DFT results

We ran r²SCAN on half-Heusler TaFeSb and found that its maximum thickness-shear electromechanical coupling coefficient k² is 8.9 %, its maximum e$_{31}$,f is 2.03 C/m² and its energy harvesting figure of merit in the optimum orientation is 13.0 GPa.

We ran r²SCAN on YbPtSi (Pnma) and found that its unscreened free-electron (Drude) plasma energy is 3.07 eV, its smallest principal value of unscreened ħω_p is 2.27 eV, its ħω of the lowest plasmon is 16.71 eV, its plasmonic FOM (−Re ε/Im ε) at 633 nm is 0.10, its absorptance averaged over the solar spectrum in the opaque limit is 43 % and its daylight transmission at 10 nm thickness is 34 %.

We ran r²SCAN+rVV10 on MgAl$_{2}$Te$_{4}$ (magnesium aluminum telluride) (I-42m) (T/K = 300) and found that its 100 × F$_{cubic}$/F$_{harmonic}$ at classical thermal displacements is 19, its Γ$_{4ph}$ as a percentage of Γ$_{total}$ for heat-carrying phonons is 10 and its wave-like tunneling share of κ$_{L}$ in percent is 1.

We ran BEEF-vdW on the Ti-Ir-Ga compound TiIr$_{2}$Ga (P4/mmm) and found that its atomic volume is 14.8 A^3/atom.

We ran r²SCAN on the Nb-Pd-Cu compound NbPdCu (I4mm) and found that its Nb 4d partial density of states at the Fermi level per eV per Nb atom is 1.30, its Pd 4d partial density of states at the Fermi level per eV per Pd atom is 0.28 and its Cu 3d partial density of states at the Fermi level per eV per Cu atom is 0.19.

When C$_2$Cr$_2$Mn (Cmcm, #63) is calculated with r²SCAN (remark: metallic, and in good metals electrons carry most of the heat), the bulk modulus divided by modulus of rigidity is 1.65, the speed of sound (longitudinal) is 7.74 km s⁻¹, the v$_{t}$ is 4.48 km s⁻¹, the v$_{m}$ is 4.97 km s⁻¹, the T$_{D}$ is 710 K and the minimum phonon thermal conductivity is 2.1 W m-1 K-1.

We ran r²SCAN+rVV10 on the Fe-Ir-Pd-Ga compound FeIrPdGa (F-43m) (remark: doubtful) and found that its total magnetic moment per atom is 0.95 μB/atom.

We ran GGA-PBEsol on ordered V$_{3}$Al$_{0.5}$Ga$_{0.5}$ (Pm-3) and found that its electronic DOS in a window of about ±0.2 eV centered on the Fermi energy is 1.836 states/eV per atom.

When Mn$_{2}$Rh$_{3}$Ge (manganese rhodium germanide) (P-3m1) is calculated with SevenNet-0 (machine-learned potential), the second-order elastic constant C$_{44}$ is 41.42 GPa, the ν$_{VRH}$ is 0.386, the speed of sound (longitudinal, polycrystalline) is 4.878 km s⁻¹, the shear sound speed (polycrystalline) is 2.101 km s⁻¹ and the Debye characteristic temperature from elastic data is 292.7 K.

When In$_{3}$AlP$_{2}$Sb$_{2}$ (P3m1) is calculated with MS-PBEl, the formation energy is -0.16 eV atom⁻¹.

We ran r²SCAN on AgPdSe$_{4}$ (silver palladium selenide) (P2/c) and found that its Ag 4d partial density of states at the Fermi level per eV per Ag atom is 0.37, its Pd 4d partial density of states at the Fermi level per eV per Pd atom is 0.54 and its Se 4p partial density of states at the Fermi level per eV per Se atom is 0.77.

We ran r²SCAN on La$_{2}$MgZrO$_{6}$ (lanthanum magnesium zirconium oxide) (R-3) and found that its r2SCAN E$_{g}$ w/o SOC is 4.76 eV.

We ran r²SCAN with HSE06 band edges on a N dopant on an O site ($\mathrm{N_{O}}$) in Sr$_{3}$InRhO$_{6}$ (strontium indium rhodium oxide) (R-3c) and found that its zero-phonon line (ZPL) for hole capture at q = -1 is 1.76 eV.

When YMgGe (yttrium magnesium germanide) (I4/mmm) is calculated with r²SCAN, the ħω_p is 2.98 eV, the √⟨v_F²⟩ is 4.63 ×10⁵ m/s, the figure of merit ρ$_{0λ}$ is 27.1 ×10⁻¹⁶ Ω m², the minimum plasma frequency is 2.09 eV, the maximum plasma frequency is 3.33 eV and the resistivity scaling figure of merit ρλ for the best axis is 22.1 ×10⁻¹⁶ Ω m².

When silver dicyanamide (Cmcm) is calculated with rev-vdW-DF2 (remark: doubtful: it relaxed to a cell whose proportions differ from the given one's by over 8%), the formation energy is 0.37 eV atom⁻¹.

When the Sc-Cu-Au-Ga compound ScCuAuGa (F-43m) is calculated with r²SCAN, the Re ε$_{r}$ at 633 nm wavelength is -14 and the imaginary part of the dielectric function at 633 nm is 25.